Calculated properties

When RbTl3Np2Se6 in C2/m is calculated with r2SCAN+rVV10, the average Bader charge of Rb is 0.78 e, the average Bader charge of Tl is 0.56 e, the average Bader charge of Np is 1.87 e and the average Bader charge of Se is -1.03 e.
When La2Cu2Sn3 in Cmcm is calculated with r2SCAN, the average Bader charge of La is 1.40 e, the average Bader charge of Cu is -0.27 e and the average Bader charge of Sn is -0.75 e.
We ran r2SCAN+rVV10 on strontium hexafluorophosphate in P-4m2 and found that its average Bader charge of Sr is 1.77 e, its average Bader charge of P is 3.99 e and its average Bader charge of F is -0.81 e.
When KSr2RuO5 in Immm is calculated with r2SCAN, the average Bader charge of K is 0.85 e, the average Bader charge of Sr is 1.57 e, the average Bader charge of Ru is 2.09 e and the average Bader charge of O is -1.22 e.
We ran r2SCAN on W5Mo6Cr in Immm and found that its average Bader charge of W is -0.11 e, its average Bader charge of Mo is 0.03 e and its average Bader charge of Cr is 0.37 e.
When BaCo3(CO3)4 in R3 is calculated with r2SCAN+U, the average Bader charge of Ba is 1.66 e, the average Bader charge of Co is 1.51 e, the average Bader charge of C is 2.36 e and the average Bader charge of O is -1.30 e.
When ScHf4In in Cmmm is calculated with r2SCAN, the average Bader charge of Sc is 1.33 e, the average Bader charge of Hf is 0.15 e and the average Bader charge of In is -1.70 e.
When MgBi in P212121 is calculated with r2SCAN+rVV10, the average Bader charge of Mg is 1.49 e and the average Bader charge of Bi is -1.49 e.
When TiNiSb in F-43m is calculated with r2SCAN, the average Bader charge of Ti is 1.35 e, the average Bader charge of Ni is -0.83 e and the average Bader charge of Sb is -0.53 e.
When Cs3K3SrI8 in R-3m is calculated with r2SCAN+rVV10, the average Bader charge of Cs is 0.82 e, the average Bader charge of K is 0.83 e, the average Bader charge of Sr is 1.55 e and the average Bader charge of I is -0.81 e.
We ran r2SCAN on BaUO2(PO4)F in P21/c and found that its average Bader charge of Ba is 1.73 e, its average Bader charge of U is 3.14 e, its average Bader charge of P is 3.87 e, its average Bader charge of O is -1.33 e and its average Bader charge of F is -0.77 e.
We ran r2SCAN on Sc3PSe2 in Immm and found that its average Bader charge of Sc is 1.64 e, its average Bader charge of P is -1.99 e and its average Bader charge of Se is -1.46 e.